At the r2SCAN with HSE06 band edges level, Na incorporated on the Ag sublattice (NaAg) in monoclinic Ag2SO3 (space group P21/c, monoclinic) (Wyck. 4e, frac. coords 0.07 0.02 0.2, defect's lowest-energy growth limit) shows an E_form at the VBM (q = 0) of 0.74 eV and an E_form at the VBM (q = -2) of 6.62 eV.
According to r2SCAN with HSE06 band edges, a Zr interstitial (Zr(i)) in cubic Sr6ZrO8 (space group Fm-3m, cubic) (under the most favorable growth conditions for the defect) has an E_form at the VBM (q = -2) of 13.72 eV, an E_form at the VBM (q = -3) of 19.36 eV and an E_form at the VBM (q = -4) of 25.20 eV.